First-principles data

| Formula | Space group | System | Theory | Result |
|---|---|---|---|---|
| MgZnS₂ | No. 156 | (0001) biaxial strain, ε_∥ = +2.4%, ε_⊥ = 0 | r2SCAN meta-GGA | average distance from each atom to its closest neighbor 2.396 Å; smallest first-neighbour distance of zinc 2.358 Å; longest Zn bond length in the first coordination shell 2.421 Å |
| (101̄0) PdNiSn surface | No. 189 | 12.2 Å thin film | r2SCAN meta-GGA | average distance from each atom to its closest neighbor 2.582 Å; vertical distance between the film's topmost and bottommost nuclei 10.50 Å; shortest interatomic distance 2.520 Å |
| NbS | No. 187 | (101̄0) biaxial strain, ε_∥ = +2%, ε_⊥ = 0 | r2SCAN meta-GGA | average distance from each atom to its closest neighbor 2.554 Å; smallest first-neighbour distance of niobium 2.554 Å; longest Nb bond length in the first coordination shell 2.565 Å |
| NaOsO3 | Pnma | (100) surface, 5.4 Å film | r2SCAN meta-GGA | average distance from each atom to its closest neighbor 1.967 Å; vertical distance between the film's topmost and bottommost nuclei 5.263 Å; shortest interatomic distance 1.759 Å |
| Sr2Au2Bi | Cmmm | (110) surface, 9.0 Å film | r2SCAN meta-GGA | average distance from each atom to its closest neighbor 2.993 Å; vertical distance between the film's topmost and bottommost nuclei 7.278 Å; shortest interatomic distance 2.718 Å |
| Ba3Se2Po | P-3m1 | (11-20) surface, 9.5 Å film | HSE06 hybrid DFT | average distance from each atom to its closest neighbor 3.212 Å; vertical distance between the film's topmost and bottommost nuclei 7.798 Å; shortest interatomic distance 3.158 Å |
| Mg₂ZrN₂ | No. 164 | -3% [0001] uniaxial strain, lateral dimensions fixed | r2SCAN meta-GGA | average distance from each atom to its closest neighbor 2.224 Å; smallest first-neighbour distance of magnesium 2.223 Å; longest Mg bond length in the first coordination shell 2.223 Å |
| (1 1 0) Mo₄Cr surface | No. 87 | 4.9 Å thin film | r2SCAN meta-GGA | average distance from each atom to its closest neighbor 2.518 Å; vertical distance between the film's topmost and bottommost nuclei 3.113 Å; shortest interatomic distance 2.505 Å |
| (1 1 0) PtGaGe surface | No. 216 | 6.3 Å thin film | r2SCAN meta-GGA | average distance from each atom to its closest neighbor 2.542 Å; vertical distance between the film's topmost and bottommost nuclei 4.287 Å; shortest interatomic distance 2.507 Å |
| TiZn₂Al₅ | No. 12 | (010) biaxial strain, ε_∥ = +2%, ε_⊥ = 0 | r2SCAN meta-GGA | average distance from each atom to its closest neighbor 2.672 Å; smallest first-neighbour distance of aluminum 2.592 Å; longest Al bond length in the first coordination shell 3.193 Å |
| WPd₃ | - | (100) surface slab, thickness ≈ 9 Å, indexed as {0001} in the underlying hexagonal cell, Ni substituted for the outermost Pd | DFT (PBEsol) | average distance from each atom to its closest neighbor 2.495 Å; thickness t measured between outermost atomic centres 6.466 Å; distance from a substituent to the closest unsubstituted atom of the slab 2.396 Å |
| (112̄0) RuRh₃Co₂ surface | No. 156 | 5.3 Å thin film | r2SCAN meta-GGA | average distance from each atom to its closest neighbor 2.489 Å; vertical distance between the film's topmost and bottommost nuclei 3.982 Å; shortest interatomic distance 2.377 Å |
| Na₂ScTiO₄ | No. 10 | (001) biaxial strain, ε_∥ = +2.4%, ε_⊥ = 0 | r2SCAN meta-GGA | average distance from each atom to its closest neighbor 2.190 Å; smallest first-neighbour distance of titanium 2.093 Å; longest Ti bond length in the first coordination shell 2.120 Å |
| CsUCuSe₃ | No. 63 | (100) biaxial strain, ε_∥ = +1.5%, ε_⊥ = 0 | DFT (PBEsol) | average distance from each atom to its closest neighbor 2.690 Å; smallest first-neighbour distance of uranium 2.814 Å; longest U bond length in the first coordination shell 2.814 Å |
| Au3InGaSb | P21/m | (100) surface, 7.7 Å film | r2SCAN meta-GGA | average distance from each atom to its closest neighbor 2.682 Å; vertical distance between the film's topmost and bottommost nuclei 6.787 Å; shortest interatomic distance 2.607 Å |
| FePt2 | P-62m | (10-10) surface, 19.1 Å film | r2SCAN meta-GGA | average distance from each atom to its closest neighbor 2.611 Å; vertical distance between the film's topmost and bottommost nuclei 17.40 Å; shortest interatomic distance 2.527 Å |